Computed values

1. MoN₂Zn [P6₃/mmc], conduction electrons: r²SCAN+SOC (remark: The undoped crystal's own electrons and holes change the coefficient by 10 μV/K or more up to 10¹⁸ per cm³ at 600 K and up to 10¹⁹ at 900 K, and the second set's often at heavier doping and lower temperature too. Those values hang on the gap, and on giving electrons and holes the same relaxation time. r2SCAN usually makes a gap too narrow. HSE06 gives these bands a gap of 0.98 eV) maximum S²σ/τ at room temperature 18 ×10¹⁰ W/(m K² s), maximum S²σ/τ at 600 K 49 ×10¹⁰ W/(m K² s), maximum S²σ/τ at 900 K 88 ×10¹⁰ W/(m K² s)
2. Ga4AlN2P3, (11-20) film, about 7 Å thick (on the ordered crystal's own axes): TM E_vac − E_VBM 5.46 eV
3. Pb₅S₂SnTe₄ [Pm], -2.4% biaxial strain parallel to (100): PET-OMAD-S (machine-learned potential) lowest optical phonon frequency at Γ (imaginary shown as negative) 29.80 cm^-1
4. Mg5Zn2Al [P63/mmc]: r2SCAN real part of the dielectric function at 633 nm -31, optical dielectric constant (imaginary part, 633 nm) 44
5. As₆Cu₁₁O₂₆ [P-1]: r²SCAN+U (remark: the magnetic order is undecided) highest magnetic moment on any atom 0.73 Bohr magnetons, saturation magnetisation μ_0M_s 0.12 T, energy change from FM to the most stable non-FM ordering -10 meV per magnetic atom
6. NbPSe [Immm]: r2SCAN ρ_ph(300 K) along the best-conducting direction (r2SCAN) 44.57 uOhm cm
7. NiSi₃Y [Cmmm]: r2SCAN (remark: In frozen waves, with the same functional and other k-points, the mode nearest to the one at 66 cm⁻¹ lies at 78, so that frequency is doubtful) % change in a per 1% change in cell volume 0.35, percent change in lattice parameter b per 1% change in volume 0.23, percentage change in lattice constant c for a volume change of 1% 0.42
8. Fm-3m HfC(100) on Fm-3m ScN(100): r²SCAN+rVV10 with HSE06 band edges (remark: this method failed a lab check: a barrier's change between two metals on one substrate) n-type Schottky barrier height 0.13 eV, p-type Schottky barrier height 0.80 eV
9. Ni₃Rh₂Y [Cmmm]: r2SCAN perceptual lightness L* 85, CIELAB a* 0.00, color parameter b* 3, C* 3
10. NiCu [P63/mmc]: r²SCAN+SOC orbital moment per Ni atom (M ∥ c) 0.046 Bohr magnetons, orbital moment of Ni for a-axis magnetisation 0.035 Bohr magnetons
11. Ga₂In₂NSb₃ [P3m1], shear strain of +1.2% between the [11-20] and [0001] directions: PET-MAD-S 1.6 (machine-learned potential) (remark: without LO-TO splitting) highest phonon wavenumber at q = 0 (without LO–TO splitting) 521 cm^-1
12. F₈Rb₆Sr [Fm-3m]: r2SCAN magnetization M 0.00 μB/atom